We ran r2SCAN on the (11-20) surface of YCuZnAs2 [P3m1] (ending in YCuZnAs2 over YCuZnAs2, from the bulk band edges) and found that its surface ionization potential (IP) is 3.8 eV.

When the (100) surface of As1 Li1 O3 [C2/c] (half a plane of Li termination above O, from the bulk band edges) is calculated with r2SCAN, the surface ionization potential (IP) is 6.8 eV.

We ran r2SCAN on the (010) surface of topaz (Al2SiO4F2) and found that its surface ionization potential (IP) is 9.7 eV.

We ran r2SCAN on the (102) surface of ordered Mg0.25Zn0.75Se [I-42m] (MgZn3Se4 termination above MgZn3Se4, from the bulk band edges) and found that its surface ionization potential (IP) is 6.1 eV.

When the (001) surface of Ag2 Al2 Se3 Te1 [C2] (Se termination above Al, from the bulk band edges) is calculated with r²SCAN+rVV10, the surface ionization potential (IP) is 5.9 eV.

We ran r2SCAN on the (010) surface of GaAl2As3 [Cmc21] (10.4 Å film) and found that its surface ionization potential (IP) is 5.4 eV.

When an ultrathin sheet of Al2 Se3 [P3m1] (1 layer) is calculated with sX-LDA (remark: doubtful), the surface ionization potential (IP) is 7.2 eV.

When the (010) surface of YScTe3 [P21/m] (4.2 Å film) is calculated with HISS+SOC, the surface ionization potential (IP) is 6.2 eV.

When the (010) surface of PbSn3Te4 [Cmmm] (ending in PbSnTe2 over Sn2Te2, from the bulk band edges) is calculated with r²SCAN+rVV10, the surface ionization potential (IP) is 3.7 eV.

We ran HSE06 on the (110) surface of Be1 Ge1 N2 [Pna21] (GeN termination above GeN and BeN, from the bulk band edges) and found that its surface ionization potential (IP) is 6.9 eV.

When the (0001) surface of Hg1 S2 Sc2 Se2 [P-3m1] is calculated with r²SCAN+rVV10, the surface ionization potential (IP) is 6.8 eV.

When the (10-14) surface of layered LiRhO2 [R-3m] (LiRhO2 termination above LiRhO2, from the bulk band edges) is calculated with r2SCAN, the surface ionization potential (IP) is 4.5 eV.

When the (100) surface of Cs5CuGe2S8 [Immm] is calculated with r2SCAN, the surface ionization potential (IP) is 3.7 eV.

We ran HSE06 on the (10-11) surface of Ca2MgO3 [P-3m1] (ending in half a plane of Ca over O and Ca, from the bulk band edges) and found that its surface ionization potential (IP) is 4.4 eV.

We ran r²SCAN+U on the (11-1) surface of KMnF4·H2O [C2/c] (H termination above K, from the bulk band edges) and found that its surface ionization potential (IP) is 6.0 eV.

When the (010) surface of orthorhombic BaSi2 [Pnma] (ending in Si over Ba2Si2, from the bulk band edges) is calculated with HSE06, the surface ionization potential (IP) is 4.1 eV.

We ran r²SCAN+rVV10 on the (010) surface of Sr5Al2As6 [Pbam] (ending in Sr over As, from the bulk band edges) and found that its surface ionization potential (IP) is 2.1 eV.

When the (110) surface of cubic CdSe [F-43m] is calculated with r²SCAN+rVV10, the surface ionization potential (IP) is 6.0 eV. In the lab, CdSe (phase not stated) shows a surface ionisation energy of 6.62 eV (single crystal, (110) face, 1x1 surface).

We ran r2SCAN on the (010) surface of MgSnN2 [Pna21] (ending in MgSnN2 over MgSnN2, pattern: 2 of 2 that end so, from the bulk band edges) and found that its surface ionization potential (IP) is 5.6 eV.

When the (001) surface of Ac1 Nb1 O4 [I41/a] is calculated with r²SCAN+rVV10, the surface ionization potential (IP) is 6.9 eV.

When the (001) surface of Ba2 Co4 La2 O11 [Pmmm] (2 O termination above Ba, from the bulk band edges) is calculated with HSE06, the surface ionization potential (IP) is 3.9 eV.

We ran r2SCAN on the (112) surface of Cu1 F4 Y1 [I41/a] and found that its surface ionization potential (IP) is 4.2 eV.

We ran optB88-vdW on the (100) surface of Bi1 Cu1 S2 [Fdd2] (7.6 Å film) and found that its surface ionization potential (IP) is 4.6 eV.

We ran HSE06 on the (010) surface of Al1 Ba2 In1 Se5 [Cmc21] (Se termination above Se and Al, from the bulk band edges) and found that its surface ionization potential (IP) is 6.3 eV.